DFT results

HgO (mercury oxide) (P3221) by PET-MAD-S 1.6+D3(BJ) (machine-learned potential) → unit-cell volume (6 atoms) 96.56 Å³
NiZn4Cu2 intermetallic (I4/mmm) by HSE06 → unit-cell volume (Z = 2) 195.5 Å³, volume per atom 13.97 Å³
Ca2UP2O10 (C2/m) by LDA+U → unit-cell volume (Z = 2) 364.9 Å³
MgMnPt2 (Pmmm) by HSE06 → unit-cell volume 61.55 Å³, number of formula units Z 1
PbCdTe2 (lead cadmium telluride) (P3m1) by PET-OMAD-S+D3(BJ) (machine-learned potential) → unit-cell volume (4 atoms) 152.8 Å³
YAu intermetallic (Cmcm) by PET-OMAD-S (machine-learned potential) → unit-cell volume (8 atoms) 184.1 Å³, volume per atom 23.01 Å³
Co3SeS (R3) by r2SCAN → unit-cell volume (hexagonal axes) 227.7 Å³, number of atoms in the cell 15
KSbS2 (C2/c) by MACE-MPA-0 (machine-learned potential) → unit-cell volume (16 atoms) 501.6 Å³
PbSnTe2 (lead tin telluride) (Pmm2) by HSE06 → unit-cell volume (12 atoms) 401.9 Å³
Ca2AuGa2 intermetallic (C2/m) by r2SCAN → unit-cell volume (Z = 4) 465.0 Å³, volume per atom 23.25 Å³
LuOI (R-3m) by r2SCAN+rVV10 → unit-cell volume (hexagonal axes, 18 atoms) 399.6 Å³
MoVB4 (molybdenum vanadium boride) (P6/mmm) by OFR2 → unit-cell volume 49.45 Å³, number of atoms in the cell 6